Simulation summary

[r2SCAN+rVV10] silver indium tin telluride AgInSnTe4 (#82): hole mass (in the ab plane) = 0.43 m_e, hole mass (along c) = 0.55 m_e
[GGA-PBEsol] AlB2N3 (Imm2) (remark: without LO-TO splitting): highest zone-center phonon = 944 cm⁻¹
[HSE06 hybrid DFT] NaVO2(IO3)2·H2O (#4): calculated layer band gap = 4.64 eV
[r2SCAN meta-GGA] palladium zinc arsenide Pd6Zn2As (#136): electrons per atom (filled shells, Pd 4d) = 9.4, band centre from the Fermi level (filled shells, Pd 4d) = -2.94 eV, electrons per atom (filled shells, Zn 3d) = 10, band centre from the Fermi level (filled shells, Zn 3d) = -7.34 eV, electrons per atom (filled shells, As 4s) = 1.6, band centre from the Fermi level (filled shells, As 4s) = -12.14 eV